Calculated properties

[r²SCAN] ordered ZnS0.4Se0.6 (Imm2), +2.4% uniaxial strain along [010], other dimensions held: lowest ω_opt(Γ) (< 0 if imaginary) = 58.41 cm-1, ε_∞ (isotropic average) = 6.035, isotropically averaged refractive index n(λ → ∞) = 2.457
[r2SCAN+U and HSE06] ZnCr2VO6 (P1): maximum polar-mode LO frequency ω_LO = 777 cm-1
[r²SCAN] Sr3AlGe3 (C2/m): average volume of strontium atoms by Bader partitioning = 21.3 Å³, average volume of aluminum atoms by Bader partitioning = 14.7 Å³, average volume of germanium atoms by Bader partitioning = 36.9 Å³
[r²SCAN] NbB2/diamond (001) Schottky junction: areal energy density of the interface = 4.33 J/m^2
[r²SCAN] La3CrAlS7 (P63), neutral V_S (site 2 of 3), 24-atom cell: total spin magnetic moment of the cell = 8 μB, maximum spin magnetic moment on a single atom = 3.697 μB
[r²SCAN] SrGa2TiN4 (P3121): heat of formation = -1.0 eV per atom
[HSE06] Na4MgWN4 (I222): V/N = 15 Å³ per atom
[r2SCAN with HSE06 band edges] Pr2O2Te (I4/mmm), V_O (remark: further charges may be stable): no. of unpaired electrons for defect charge +2 = 0.00, no. of unpaired electrons for defect charge +1 = 1, no. of unpaired electrons for defect charge 0 = 0.00
[PBEsol] ZnCuTeF (P4/nmm): V/N = 16 Å³ per atom
[r²SCAN] Y6Rh5Pd (Cmmm): reflectance at a wavelength of 450 nm = 34 %, reflectance at a wavelength of 550 nm = 43 %, reflectance at a wavelength of 633 nm = 57 %, reflectance at a wavelength of 650 nm = 59 %
[r²SCAN] La2O2(SeO4) (C2/c): shortest Se–O distance = 1.64 Å, shortest La–O distance = 2.38 Å
[r2SCAN + spin-orbit coupling] Li2PtO3 (C2/m), holes (remark: The holes are so heavy that they may hop rather than move in bands, which the calculation assumes): thermopower S with 1e+18 carriers/cm³ at 300 K = 801 uV/K, thermopower S with 1e+19 carriers/cm³ at 300 K = 603 uV/K, thermopower S with 1e+20 carriers/cm³ at 300 K = 405 uV/K, thermopower S with 1e+21 carriers/cm³ at 300 K = 208 uV/K
[r2SCAN shifted to the HSE06 gap] Ra3TcO6 (C2/m): index of refraction at 589 nm along a principal axis tilted 36° from a = 2.09, n(589 nm) at 46° from the b axis = 2.28, principal index of refraction at λ = 589 nm with vibration direction 43° from c = 2.39
[r2SCAN+rVV10] I41/a CaMoO4(112) on R-3m YOF(0001): separation work = 0.809 J/m^2, closest atomic contact across the interface = 2.13 Å, interface dipole barrier = 0.470 eV
[r²SCAN] LuNbOs2 (P4/mmm): Lu-site V_zz = -1.82 ×10²¹ V/m², η of the EFG at Lu = 0.00, absolute value of the nuclear quadrupole coupling constant of lutetium = 154 MHz, highest ν_NQR(Lu) = 32.9 MHz, Nb-site V_zz = -1.15 ×10²¹ V/m², η of the EFG at Nb = 0.00
[LDA] rock-salt AgBr (Fm-3m): K_0 = 64 GPa; vs measured: bulk modulus = 40.5 GPa
[r2SCAN+rVV10] RbAgTiTe3 (P21/m): number of electrons in occupied 4p states per Rb atom = 6.0, band center ε_4p − E_VBM of occupied Rb states = -11.86 eV, number of electrons in occupied 4d states per Ag atom = 9.8, band center ε_4d − E_VBM of occupied Ag states = -4.83 eV, number of electrons in occupied 3d states per Ti atom = 2.7, band center ε_3d − E_VBM of occupied Ti states = -2.38 eV
[PBEsol] Ti6InSn (P-6m2): lowest ω_opt(Γ) (< 0 if imaginary) = 89.84 cm-1, phonon resistivity ρ_ph perpendicular to c at T = 300 K = 148.8 μΩ-cm, phonon contribution to the c-axis resistivity at 300 K = 54.80 μΩ-cm, electron-phonon coupling constant λ = 0.424, electronic MFP λ_e (T = 300 K) = 2.622 nm
[HSE06] CaBiS2I (C2/m): magnetization M = 0.0 μB per atom
[r²SCAN] Cu2Ge (Pnma): optical dielectric constant (real part, 633 nm) = -20, imaginary permittivity ε″ at 633 nm = 14
[r²SCAN] Nb5In2 (C2/m): In-site V_zz = -5.86 ×10²¹ V/m², η of the EFG at In = 0.33, absolute value of the nuclear quadrupole coupling constant of indium = 109 MHz, highest ν_NQR(In) = 18.1 MHz
[r²SCAN] Sc3Ni2Ir (P-3m1): net spin moment with SOC = 0.16 μB per formula unit
[r2SCAN+U] HgMn3O7 (R-3): magnetization M = 0.8 μB per atom
[r2SCAN+U and HSE06] CaFe2Ti2(PO4)6 (R3): maximum thickness-shear electromechanical coupling coefficient k² = 1.1 %, thin-film piezo coefficient e31f (max.) = 0.65 C/m², max. energy harvesting FoM = 2.1 GPa